Simulation summary

crystal & symmetry & functional & result \\
\hline
Au1 Se5 Y6 & C2/m & r²SCAN & C$_{46}$ 19.1 GPa \\
Co1 La2 O10 Ti3 & I$\bar{4}$m2 & r2SCAN+U & C$_{11}$ 335 GPa; C$_{12}$ 89.7 GPa; C$_{13}$ 112 GPa; C$_{33}$ 160 GPa; C$_{44}$ 64.3 GPa; C$_{66}$ 99.0 GPa \\
Co5 Mg1 Ni1 O12 & P1 & r2SCAN+U+rVV10 & C$_{45}$ -0.1 GPa; C$_{46}$ 2.8 GPa; C$_{56}$ 0.2 GPa \\
La1 Pt2 Sc1 Si2 & P$\bar{3}$m1 & r²SCAN & C$_{11}$ 258 GPa; C$_{12}$ 105 GPa; C$_{13}$ 78.1 GPa; C$_{33}$ 172 GPa; C$_{44}$ 52.7 GPa; C$_{14}$ 11.0 GPa \\
Co1 Cr2 S1 Se3 & Cm & r²SCAN & C$_{44}$ 61.4 GPa; C$_{55}$ 48.6 GPa; C$_{66}$ 29.9 GPa; C$_{15}$ -5.1 GPa; C$_{25}$ 12.9 GPa; C$_{35}$ 3.7 GPa \\
C$_{30}$H$_{28}$N$_2$O$_{14}$Zn$_3$ & P$\bar{1}$ & r2SCAN+rVV10 & C$_{24}$ -4.9 GPa; C$_{25}$ 0.0 GPa; C$_{26}$ 1.0 GPa; C$_{34}$ -12.0 GPa; C$_{35}$ -0.1 GPa; C$_{36}$ -7.8 GPa \\
VRuB3 & Cmcm & r²SCAN & C$_{44}$ 209 GPa; C$_{55}$ 199 GPa; C$_{66}$ 167 GPa \\
Ag2 Al5 Sr1 & Immm & r²SCAN & C$_{44}$ 43.6 GPa; C$_{55}$ 40.0 GPa; C$_{66}$ 47.9 GPa \\
O1 Sb1 Sc2 & Pmmn & r²SCAN & C$_{11}$ 144 GPa; C$_{12}$ 140 GPa; C$_{13}$ 51.9 GPa; C$_{22}$ 159 GPa; C$_{23}$ 27.2 GPa; C$_{33}$ 201 GPa \\
Al4 Fe1 Mg1 & Pmma & r²SCAN & C$_{44}$ 67.2 GPa; C$_{55}$ 61.6 GPa; C$_{66}$ 89.4 GPa \\
Ca1 La2 Sb4 Y1 & P2/m & r2SCAN+rVV10 & C$_{11}$ 81.2 GPa; C$_{12}$ 31.7 GPa; C$_{13}$ 45.4 GPa; C$_{22}$ 85.2 GPa; C$_{23}$ 46.1 GPa; C$_{33}$ 70.8 GPa \\
Ge1 Pt3 Sr1 & Cmcm & r²SCAN & C$_{11}$ 138 GPa; C$_{12}$ 136 GPa; C$_{13}$ 116 GPa; C$_{22}$ 204 GPa; C$_{23}$ 103 GPa; C$_{33}$ 183 GPa \\
C$_4$H$_4$CoN$_2$O$_6$V$_2$ & C2/c & r2SCAN+rVV10 & C$_{11}$ 115 GPa; C$_{12}$ 39.4 GPa; C$_{13}$ 61.4 GPa; C$_{22}$ 71.4 GPa; C$_{23}$ 16.3 GPa; C$_{33}$ 105 GPa \\
Ag1 F8 La2 & C2/m & r²SCAN & C$_{44}$ 6.2 GPa; C$_{55}$ 13.2 GPa; C$_{66}$ 24.4 GPa; C$_{15}$ -3.9 GPa; C$_{25}$ 0.4 GPa; C$_{35}$ -17.0 GPa \\
Nb2V2C3 & C2/m & r²SCAN & C$_{46}$ -26.4 GPa \\
high-temperature monoclinic chromic iodide & - & r2SCAN+U+rVV10 & C$_{44}$ 5.9 GPa; C$_{55}$ 6.1 GPa; C$_{66}$ 18.0 GPa; C$_{15}$ 0.1 GPa; C$_{25}$ -1.1 GPa; C$_{35}$ -0.4 GPa \\